Computed values

## In2B3N5 (I-4m2, no. 119)
r2SCAN results
conventional cell volume: 181.3 Å³
number of formula units Z: 2

## Ti2VCN2 (Immm)
PBEsol results
conventional cell volume: 109.9 Å³
number of atoms in the cell: 12

## TiRuRhGe (F-43m, no. 216)
MACE-MPA-0 (machine-learned potential) results
conventional cell volume: 226.5 Å³
number of atoms in the cell: 16
volume per atom: 14.15 Å³

## HfSnO4 (I41/amd, no. 141)
revTPSS results
conventional cell volume: 314.7 Å³
number of atoms in the cell: 24